Simulation summary

When Bi$_{4}$Pt$_{2}$Ba$_{3}$ (C2/m, monoclinic) is calculated with r2SCAN+rVV10, the absorptive part of the interband relative permittivity at 0.5 eV is 18, the absorptive part of the interband relative permittivity at 0.75 eV is 12, the absorptive part of the interband relative permittivity at 1 eV is 18, the absorptive part of the interband relative permittivity at 1.25 eV is 20, the absorptive part of the interband relative permittivity at 1.5 eV is 18 and the absorptive part of the interband relative permittivity at 2 eV is 17.